Simulation summary

| formula | symmetry | theory | remark | result |
|---|---|---|---|---|
| cubic Cs2MgZnCl6 | #225 | hybrid DFT (HSE06) | - | unit cell volume 1042 Å³; number of formula units Z 4 |
| Ti2PdSb3 | P-4m2 | DFT-LDA | - | unit cell volume (6 atoms) 115.8 Å³ |
| AgLuS2 | I41md | DFT (r2SCAN) | - | unit cell volume (16 atoms) 336.5 Å³ |
| monoclinic In2AlGaAs2Sb2 | #6 | PET-OMAD-S (machine-learned potential) | - | unit cell volume 226.9 Å³; number of formula units Z 1; volume per atom 28.36 Å³ |
| orthorhombic Ba2MgO3 | #36 | DFT (r2SCAN) | - | unit cell volume (Z = 4) 449.8 Å³ |
| BaZr12Al2Ge | Cmcm | DFT (r2SCAN) | - | unit cell volume 1492 Å³; number of formula units Z 4 |
| alpha-BaCu2S2 | - | DFT (r2SCAN) | - | unit cell volume (Z = 4) 385.2 Å³ |
| rhombohedral AgSbTi2O6 | #146 | LDA+U | doubtful: it relaxed to a cell whose proportions differ from the given one's by over 8% | unit cell volume (hexagonal axes) 371.1 Å³; number of formula units Z 3 |